Calculated properties

crystal & space group & theory & result \\
\hline
Pd-Cu-Zn compound Pd2CuZn3 & No. 123 & DFT (r2SCAN) & ΔE_hull 15 meV per atom; cohesive energy (E_coh) 3.17 eV atom⁻¹; N(EF) 0.26 per eV per atom; γ_bare 3.72 mJ/(mol K²); crystal density 9.73 g/cm^3 \\
yttrium cobalt germanide Y2Co3Ge & No. 194 & DFT (r2SCAN) & ΔE_hull 129 meV per atom; cohesive energy (E_coh) 4.71 eV atom⁻¹; N(EF) 0.47 per eV per atom; γ_bare 6.72 mJ/(mol K²); crystal density 7.19 g/cm^3 \\
Mg-Hf-Co-Rh compound MgHfCoRh & No. 99 & DFT (r2SCAN) & ΔE_hull 63 meV per atom; cohesive energy (E_coh) 5.07 eV atom⁻¹; N(EF) 0.34 per eV per atom; γ_bare 3.16 mJ/(mol K²); crystal density 9.78 g/cm^3; formation enthalpy with spin-orbit coupling -0.511 eV atom⁻¹ \\
Pa-Ir-Al compound PaIrAl & No. 189 & DFT (r2SCAN) & ΔE_hull 0.0 meV per atom; cohesive energy (E_coh) 6.66 eV atom⁻¹; N(EF) 0.49 per eV per atom; γ_bare 3.48 mJ/(mol K²); crystal density 12.96 g/cm^3; formation enthalpy with spin-orbit coupling -1.002 eV atom⁻¹ \\
Sc6ON5 & No. 12 & DFT (r2SCAN) & ΔE_hull 0.0 meV per atom; cohesive energy (E_coh) 6.66 eV atom⁻¹; N(EF) 0.13 per eV per atom; γ_bare 3.8 mJ/(mol K²); crystal density 4.37 g/cm^3 \\
Mo-Rh-Ir compound Mo5RhIr4 & No. 123 & DFT (r2SCAN) & ΔE_hull 21 meV per atom; cohesive energy (E_coh) 6.50 eV atom⁻¹; N(EF) 0.46 per eV per atom; γ_bare 10.8 mJ/(mol K²); crystal density 15.27 g/cm^3; formation enthalpy with spin-orbit coupling -0.289 eV atom⁻¹ \\
dysprosium copper silicide DyCu2Si2 & No. 139 & DFT (r2SCAN) & ΔE_hull 0.0 meV per atom; N(EF) 0.23 per eV per atom; γ_bare 2.70 mJ/(mol K²); crystal density 7.42 g/cm^3 \\
potassium chromium selenide KCr2Se4 & No. 10 & r²SCAN+rVV10 & ΔE_hull 26 meV per atom; cohesive energy (E_coh) 3.69 eV atom⁻¹; N(EF) 0.33 per eV per atom; γ_bare 5.39 mJ/(mol K²); crystal density 4.34 g/cm^3 \\
VRhPt2 & Amm2 & DFT (r2SCAN) & ΔE_hull 18 meV per atom; cohesive energy (E_coh) 5.85 eV atom⁻¹; N(EF) 0.78 per eV per atom; γ_bare 7.32 mJ/(mol K²); crystal density 15.82 g/cm^3; formation enthalpy with spin-orbit coupling -0.471 eV atom⁻¹ \\
CoIr & C2/m & DFT (r2SCAN) & ΔE_hull 59 meV per atom; cohesive energy (E_coh) 5.87 eV atom⁻¹; N(EF) 1.01 per eV per atom; γ_bare 4.76 mJ/(mol K²); crystal density 16.49 g/cm^3; formation enthalpy with spin-orbit coupling 0.051 eV atom⁻¹ \\
KPdPu2S4 & Cmcm & DFT (r2SCAN) & ΔE_hull 34 meV per atom; cohesive energy (E_coh) 4.62 eV atom⁻¹; N(EF) 0.60 per eV per atom; γ_bare 11.28 mJ/(mol K²); crystal density 6.60 g/cm^3; formation enthalpy with spin-orbit coupling -1.695 eV atom⁻¹ \\
Y-Mg-Co compound Y4Mg3Co2 & No. 10 & DFT (r2SCAN) & ΔE_hull 16 meV per atom; cohesive energy (E_coh) 3.56 eV atom⁻¹; N(EF) 0.71 per eV per atom; γ_bare 15.12 mJ/(mol K²); crystal density 4.15 g/cm^3 \\
Sr-Mg-Zn compound Sr2MgZn3 & No. 69 & DFT (r2SCAN) & ΔE_hull 58 meV per atom; cohesive energy (E_coh) 1.77 eV atom⁻¹; N(EF) 0.74 per eV per atom; γ_bare 10.50 mJ/(mol K²); crystal density 4.04 g/cm^3 \\
Pd-Zn-Al compound Pd6Zn5Al & No. 71 & DFT (r2SCAN) & ΔE_hull 4 meV per atom; cohesive energy (E_coh) 3.61 eV atom⁻¹; N(EF) 0.24 per eV per atom; γ_bare 6.7 mJ/(mol K²); crystal density 9.84 g/cm^3 \\
AgCu2NiCl6 & R-3 & r²SCAN+U & ΔE_hull 64 meV per atom; N(EF) 0.59 per eV per atom; γ_bare 14.0 mJ/(mol K²); crystal density 3.98 g/cm^3 \\
Y-Ni-Sn compound Y2Ni3Sn5 & No. 36 & DFT (r2SCAN) & ΔE_hull 41 meV per atom; cohesive energy (E_coh) 4.33 eV atom⁻¹; N(EF) 0.37 per eV per atom; γ_bare 8.8 mJ/(mol K²); crystal density 7.86 g/cm^3; formation enthalpy with spin-orbit coupling -0.479 eV atom⁻¹ \\